DFT results

## Au1 Ba2 In3 Pd4 (P-4m2, tetragonal)
r2SCAN results
partial DOS of Ba 5d states at E<sub>F</sub> per eV and Ba atom: 0.48
partial DOS of Pd 4d states at E<sub>F</sub> per eV and Pd atom: 0.19
partial DOS of Au 5d states at E<sub>F</sub> per eV and Au atom: 0.079
partial DOS of In 5s states at E<sub>F</sub> per eV and In atom: 0.074
partial DOS of In 5p states at E<sub>F</sub> per eV and In atom: 0.70

## O6 Os1 Pt1 Rb1 (Imma, orthorhombic)
r2SCAN results
partial DOS of Pt 5d states at E<sub>F</sub> per eV and Pt atom: 0.33
partial DOS of Os 5d states at E<sub>F</sub> per eV and Os atom: 1.19
partial DOS of O 2p states at E<sub>F</sub> per eV and O atom: 0.29

## Bi2 C1 Sc2 Zr2 (I4/mmm, tetragonal)
r2SCAN results
partial DOS of Sc 3d states at E<sub>F</sub> per eV and Sc atom: 1.22
partial DOS of Zr 4d states at E<sub>F</sub> per eV and Zr atom: 0.88
partial DOS of C 2p states at E<sub>F</sub> per eV and C atom: 0.19
partial DOS of Bi 6s states at E<sub>F</sub> per eV and Bi atom: 0.016
partial DOS of Bi 6p states at E<sub>F</sub> per eV and Bi atom: 0.21

## As3 Ir4 La2 Sn1 (P-4m2, tetragonal)
r2SCAN results
partial DOS of As 4p states at E<sub>F</sub> per eV and As atom: 0.31

## La5Sn13 (Immm)
r2SCAN results
partial DOS of La 5d states at E<sub>F</sub> per eV and La atom: 0.43
partial DOS of La 4f states at E<sub>F</sub> per eV and La atom: 0.077
partial DOS of Sn 5s states at E<sub>F</sub> per eV and Sn atom: 0.030
partial DOS of Sn 5p states at E<sub>F</sub> per eV and Sn atom: 0.28

## Ga2 Pt7 Sn1 (I4/mmm, tetragonal)
r2SCAN results
partial DOS of Pt 5d states at E<sub>F</sub> per eV and Pt atom: 0.26
partial DOS of Ga 4s states at E<sub>F</sub> per eV and Ga atom: 0.039
partial DOS of Ga 4p states at E<sub>F</sub> per eV and Ga atom: 0.14
partial DOS of Sn 5s states at E<sub>F</sub> per eV and Sn atom: 0.054
partial DOS of Sn 5p states at E<sub>F</sub> per eV and Sn atom: 0.19

## CaCoPN (P4/nmm)
r2SCAN results
partial DOS of Ca 3d states at E<sub>F</sub> per eV and Ca atom: 0.098
partial DOS of Co 3d states at E<sub>F</sub> per eV and Co atom: 0.44
partial DOS of P 3p states at E<sub>F</sub> per eV and P atom: 0.16
partial DOS of N 2p states at E<sub>F</sub> per eV and N atom: 0.15

## NbV2Ga2 (P4/mbm)
r2SCAN results
partial DOS of Nb 4d states at E<sub>F</sub> per eV and Nb atom: 0.51
partial DOS of V 3d states at E<sub>F</sub> per eV and V atom: 0.71
partial DOS of Ga 4s states at E<sub>F</sub> per eV and Ga atom: 0.006
partial DOS of Ga 4p states at E<sub>F</sub> per eV and Ga atom: 0.070

## Au1 Ru3 Y4 (P4/mmm, tetragonal)
r2SCAN results
partial DOS of Y 4d states at E<sub>F</sub> per eV and Y atom: 0.34
partial DOS of Ru 4d states at E<sub>F</sub> per eV and Ru atom: 0.35
partial DOS of Au 5d states at E<sub>F</sub> per eV and Au atom: 0.058

## Eu1 Na1 Pd4 (F-43m, cubic)
r2SCAN results
partial DOS of Eu 5d states at E<sub>F</sub> per eV and Eu atom: 0.13
partial DOS of Eu 4f states at E<sub>F</sub> per eV and Eu atom: 4.54
partial DOS of Pd 4d states at E<sub>F</sub> per eV and Pd atom: 0.39

## Y2AlS (Cmcm)
r2SCAN results
partial DOS of Y 4d states at E<sub>F</sub> per eV and Y atom: 0.70
partial DOS of Al 3p states at E<sub>F</sub> per eV and Al atom: 0.46
partial DOS of S 3p states at E<sub>F</sub> per eV and S atom: 0.047

## Al4 Ga1 Zn1 (Cmcm, orthorhombic)
r2SCAN results
partial DOS of Zn 3d states at E<sub>F</sub> per eV and Zn atom: 0.016
partial DOS of Ga 4s states at E<sub>F</sub> per eV and Ga atom: 0.086
partial DOS of Ga 4p states at E<sub>F</sub> per eV and Ga atom: 0.36
partial DOS of Al 3p states at E<sub>F</sub> per eV and Al atom: 0.24

## NbPt5Cu (P4/mmm)
r2SCAN results
partial DOS of Nb 4d states at E<sub>F</sub> per eV and Nb atom: 0.32
partial DOS of Pt 5d states at E<sub>F</sub> per eV and Pt atom: 0.95
partial DOS of Cu 3d states at E<sub>F</sub> per eV and Cu atom: 0.64

## As1 Cr2 Mn1 O8 (Cmmm, orthorhombic)
r2SCAN+U results
partial DOS of Mn 3d states at E<sub>F</sub> per eV and Mn atom: 0.049
partial DOS of Cr 3d states at E<sub>F</sub> per eV and Cr atom: 0.49
partial DOS of As 4s states at E<sub>F</sub> per eV and As atom: 0.001
partial DOS of As 4p states at E<sub>F</sub> per eV and As atom: 0.005
partial DOS of O 2p states at E<sub>F</sub> per eV and O atom: 0.14

## Ga1 La1 Ni2 Sb1 (P4/nmm, tetragonal)
r2SCAN results
partial DOS of La 5d states at E<sub>F</sub> per eV and La atom: 0.65
partial DOS of La 4f states at E<sub>F</sub> per eV and La atom: 0.076
partial DOS of Ni 3d states at E<sub>F</sub> per eV and Ni atom: 0.53
partial DOS of Ga 4s states at E<sub>F</sub> per eV and Ga atom: 0.028
partial DOS of Ga 4p states at E<sub>F</sub> per eV and Ga atom: 0.43
partial DOS of Sb 5s states at E<sub>F</sub> per eV and Sb atom: 0.023

## Nb4 Sb2 Si1 (I4/mcm, tetragonal)
r2SCAN results
partial DOS of Nb 4d states at E<sub>F</sub> per eV and Nb atom: 0.88
partial DOS of Si 3p states at E<sub>F</sub> per eV and Si atom: 0.13
partial DOS of Sb 5s states at E<sub>F</sub> per eV and Sb atom: 0.026
partial DOS of Sb 5p states at E<sub>F</sub> per eV and Sb atom: 0.13

## Ni5P2 (Ibam)
r2SCAN results
partial DOS of Ni 3d states at E<sub>F</sub> per eV and Ni atom: 0.53
partial DOS of P 3p states at E<sub>F</sub> per eV and P atom: 0.32

## Ga2 Zn17 (R-3m, rhombohedral)
r2SCAN results
partial DOS of Zn 3d states at E<sub>F</sub> per eV and Zn atom: 0.006
partial DOS of Ga 4s states at E<sub>F</sub> per eV and Ga atom: 0.081
partial DOS of Ga 4p states at E<sub>F</sub> per eV and Ga atom: 0.25

## Al1 Au5 Pd6 (Immm, orthorhombic)
r2SCAN results
partial DOS of Pd 4d states at E<sub>F</sub> per eV and Pd atom: 0.22
partial DOS of Au 5d states at E<sub>F</sub> per eV and Au atom: 0.11
partial DOS of Al 3p states at E<sub>F</sub> per eV and Al atom: 0.25

## Ga1 Ir2 Sc4 Zn1 (R-3m, rhombohedral)
r2SCAN results
partial DOS of Sc 3d states at E<sub>F</sub> per eV and Sc atom: 0.46
partial DOS of Ir 5d states at E<sub>F</sub> per eV and Ir atom: 0.28
partial DOS of Zn 3d states at E<sub>F</sub> per eV and Zn atom: 0.012
partial DOS of Ga 4s states at E<sub>F</sub> per eV and Ga atom: 0.046
partial DOS of Ga 4p states at E<sub>F</sub> per eV and Ga atom: 0.22

## Al2 Fe1 Pd1 Pt2 Ti2 (P-4m2, tetragonal)
r2SCAN results
partial DOS of Ti 3d states at E<sub>F</sub> per eV and Ti atom: 0.80
partial DOS of Fe 3d states at E<sub>F</sub> per eV and Fe atom: 0.55
partial DOS of Pd 4d states at E<sub>F</sub> per eV and Pd atom: 0.33
partial DOS of Pt 5d states at E<sub>F</sub> per eV and Pt atom: 0.28
partial DOS of Al 3p states at E<sub>F</sub> per eV and Al atom: 0.27

## Ca2 Ga12 Pd1 (P4/mmm, tetragonal)
r2SCAN results
partial DOS of Ca 3d states at E<sub>F</sub> per eV and Ca atom: 0.26
partial DOS of Pd 4d states at E<sub>F</sub> per eV and Pd atom: 0.071
partial DOS of Ga 4s states at E<sub>F</sub> per eV and Ga atom: 0.040
partial DOS of Ga 4p states at E<sub>F</sub> per eV and Ga atom: 0.21

## Ca1 Cu3 Y2 (P4/mmm, tetragonal)
r2SCAN results
partial DOS of Ca 3d states at E<sub>F</sub> per eV and Ca atom: 0.46
partial DOS of Y 4d states at E<sub>F</sub> per eV and Y atom: 0.87
partial DOS of Cu 3d states at E<sub>F</sub> per eV and Cu atom: 0.096

## Ga1 Ni5 (C2/m, monoclinic)
r2SCAN results
partial DOS of Ni 3d states at E<sub>F</sub> per eV and Ni atom: 0.94
partial DOS of Ga 4s states at E<sub>F</sub> per eV and Ga atom: 0.081
partial DOS of Ga 4p states at E<sub>F</sub> per eV and Ga atom: 0.18

## P4 Ru6 Sc1 (P-6m2, hexagonal)
r2SCAN results
partial DOS of Sc 3d states at E<sub>F</sub> per eV and Sc atom: 0.29
partial DOS of Ru 4d states at E<sub>F</sub> per eV and Ru atom: 0.50
partial DOS of P 3p states at E<sub>F</sub> per eV and P atom: 0.13

## As2 P3 Sc6 Te1 (C2/m, monoclinic)
r2SCAN results
partial DOS of Sc 3d states at E<sub>F</sub> per eV and Sc atom: 0.31
partial DOS of As 4s states at E<sub>F</sub> per eV and As atom: 0.001
partial DOS of As 4p states at E<sub>F</sub> per eV and As atom: 0.053
partial DOS of P 3p states at E<sub>F</sub> per eV and P atom: 0.042
partial DOS of Te 5s states at E<sub>F</sub> per eV and Te atom: 0.001
partial DOS of Te 5p states at E<sub>F</sub> per eV and Te atom: 0.057

## Ge1 Pd5 Sc2 (Pbam, orthorhombic)
r2SCAN results
partial DOS of Sc 3d states at E<sub>F</sub> per eV and Sc atom: 0.56
partial DOS of Pd 4d states at E<sub>F</sub> per eV and Pd atom: 0.29
partial DOS of Ge 4s states at E<sub>F</sub> per eV and Ge atom: 0.12
partial DOS of Ge 4p states at E<sub>F</sub> per eV and Ge atom: 0.54

## B2 Fe4 Y1 (Cmmm, orthorhombic)
r2SCAN results
partial DOS of Y 4d states at E<sub>F</sub> per eV and Y atom: 0.28
partial DOS of Fe 3d states at E<sub>F</sub> per eV and Fe atom: 0.40
partial DOS of B 2p states at E<sub>F</sub> per eV and B atom: 0.15

## NbPd12In3 (P4/mmm)
r2SCAN results
partial DOS of Nb 4d states at E<sub>F</sub> per eV and Nb atom: 0.35
partial DOS of Pd 4d states at E<sub>F</sub> per eV and Pd atom: 0.30
partial DOS of In 5s states at E<sub>F</sub> per eV and In atom: 0.11
partial DOS of In 5p states at E<sub>F</sub> per eV and In atom: 0.15

## As2 Br2 Cl1 Hg6 (P-1, triclinic)
r2SCAN+rVV10 results
partial DOS of Hg 5d states at E<sub>F</sub> per eV and Hg atom: 0.007
partial DOS of As 4s states at E<sub>F</sub> per eV and As atom: 0.013
partial DOS of As 4p states at E<sub>F</sub> per eV and As atom: 0.19
partial DOS of Br 4p states at E<sub>F</sub> per eV and Br atom: 0.017
partial DOS of Cl 3p states at E<sub>F</sub> per eV and Cl atom: 0.042

## Al8 Ni1 Zr2 (P4/mmm, tetragonal)
r2SCAN results
partial DOS of Zr 4d states at E<sub>F</sub> per eV and Zr atom: 0.74
partial DOS of Ni 3d states at E<sub>F</sub> per eV and Ni atom: 0.30
partial DOS of Al 3p states at E<sub>F</sub> per eV and Al atom: 0.21

## Cr3 F12 Mg1 Tl2 (R-3m, rhombohedral)
r2SCAN+U results
partial DOS of Tl 6s states at E<sub>F</sub> per eV and Tl atom: 0.002
partial DOS of Tl 6p states at E<sub>F</sub> per eV and Tl atom: 0.016
partial DOS of Cr 3d states at E<sub>F</sub> per eV and Cr atom: 1.14
partial DOS of F 2p states at E<sub>F</sub> per eV and F atom: 0.041